First-principles data

zinc-blende CdSe (F-43m), +2.4% biaxial strain in the (110) plane | HSE06 | ρ: 5.332 g/cm³ | nearest-neighbor distance averaged over all atoms: 2.677 Å | minimum first-shell distance around Se: 2.677 Å | maximum first-shell Se–neighbour separation r_max: 2.696 Å | strain along the (110) plane normal: -2.154 %; vs experimental value: unstrained CdSe (zinc blende, F-43m): density 5.66 g/cm³
Sn₂SeO₅ (P-42₁c) | HSE06 | ρ: 4.368 g/cm³ | nearest-neighbor distance averaged over all atoms: 1.827 Å | lattice parameter a: 11.42 Å | c-axis lattice parameter: 9.246 Å | mean distance between the selenium site and the 4 closest atoms: 1.642 Å
Sc₁₅Os₅C₁₉ (P-1) | r²SCAN+rVV10 | ρ: 6.72 g/cm³ | energy above the convex hull of competing phases: 27 meV/atom | cohesive energy per atom: 7.03 eV/atom | DOS(EF): 0.23 per eV per atom
Bi5SeS4 (Immm) | r2SCAN | ρ: 8.073 g/cm³ | nearest-neighbor distance averaged over all atoms: 2.945 Å | lattice parameter a: 4.712 Å | lattice constant b: 5.938 Å | c-axis lattice parameter: 18.41 Å | mean distance between the bismuth site and the 6 closest atoms: 2.984 Å
Mo₆₇Nb₃₃ glass (at.%) | r2SCAN (remark: a learned potential made the glass) | mass density: 9.324 g/cm³ | mean coordination number: 12.89 | average bond length: 2.933 Å | per-atom formation energy: 0.265 eV/atom
monoclinic GeP | r2SCAN | ρ: 3.78 g/cm³ | energy above the convex hull of competing phases: -13 meV/atom | cohesive energy per atom: 3.66 eV/atom; vs experimental value: GeP (tetragonal high-pressure phase (distorted NaCl), quenched, I4mm): density 4.9 g/cm³ (X-ray density)
VCu₂Bi (I4/mmm) | r²SCAN+rVV10 | ρ: 9.24 g/cm³ | energy above the convex hull of competing phases: 135 meV/atom | cohesive energy per atom: 3.82 eV/atom | DOS(EF): 0.45 per eV per atom
Ga3ZrO6 (R-3) | r2SCAN | ρ: 5.38 g/cm³ | energy above the convex hull of competing phases: 153 meV/atom | cohesive energy per atom: 5.49 eV/atom
ordered LiBr₀.₅I₀.₅ (P4/mmm) | PBEsol | ρ: 3.956 g/cm³ | nearest-neighbor distance averaged over all atoms: 2.839 Å | lattice parameter a: 4.040 Å | c-axis lattice parameter: 5.677 Å | mean distance between the lithium site and the 6 closest atoms: 2.851 Å
Ge2Se3 (C2/c) | PBEsol | ρ: 5.558 g/cm³ | nearest-neighbor distance averaged over all atoms: 2.496 Å | lattice parameter a: 8.718 Å | lattice constant b: 7.113 Å | c-axis lattice parameter: 7.558 Å | lattice parameter β (conventional cell): 103.0 degrees
beta-quartz SiO₂ | r2SCAN | ρ: 2.44 g/cm³ | energy above the convex hull of competing phases: 10 meV/atom | cohesive energy per atom: 6.46 eV/atom; vs experimental value: density 2.533 g/cm³ (β-quartz), cohesive energy 1859 kJ/mol (β-quartz, 873 K, enthalpy of atomisation from thermochemical data)
AuBiTe2 (R-3m) | r2SCAN | ρ: 9.586 g/cm³ | nearest-neighbor distance averaged over all atoms: 3.012 Å | lattice parameter a: 4.356 Å | c-axis lattice parameter: 20.91 Å | mean distance between the gold site and the 6 closest atoms: 2.961 Å